Calculated properties

According to DFT (r2SCAN), UCu2P2 [P-3m1] (remark: other calculations of this phase find no net moment) has a total spin moment of 2.01 μB/formula unit.
According to DFT (PBE), orthorhombic RbGd₂CuS₄ [Cmcm, no. 63] has a magnetic moment of 0.00 μB per formula unit.
At the DFT (PBE) level, cubic Er₂CuGa₆ [Fm3̄m, no. 225] (remark: 4f moments left out) shows a total magnetic moment per formula unit of 0.00 Bohr magnetons.
According to DFT (PBE), tetragonal LuInGa₂ [P4/mmm, no. 123] has a magnetic moment of 0.00 μB per formula unit.
At the DFT (r2SCAN) level, monoclinic aluminium tantalate (AlTaO₄) [P2/c, no. 13] shows a total magnetic moment per formula unit of 0.00 Bohr magnetons.
According to DFT (r2SCAN), tetragonal Mn₁₁Cu₂Ga₇ [P4/mmm, no. 123] (remark: the magnetic order is undecided) has a net magnetic moment of 3.53 μB/formula unit.
At the r2SCAN+rVV10 level, palladosilicide (palladium silicide) shows a total magnetic moment per formula unit of 0.00 Bohr magnetons.
At the hybrid DFT (HSE06) level, monoclinic MgIn₂P₁₂N₂₂ [Pm, no. 6] shows a total magnetic moment of 0.00 μB/formula unit.
At the r2SCAN+rVV10 level, CeMgF6 [R-3] shows a net moment per formula unit of 0.00 μB.
According to rev-vdW-DF2, rhombohedral Ti₂CF₂ [R3̄m, no. 166] has a net moment per formula unit of 0.00 μB.
At the DFT (r2SCAN) level, orthorhombic CaNiAl₃O₇ [Cmme, no. 67] shows a magnetic moment per formula unit of 0.00 μB.
According to DFT (PBEsol), rhombohedral Rb₃Au₃P₂ [R3̄m, no. 166] has a net moment of 0.00 μB/formula unit.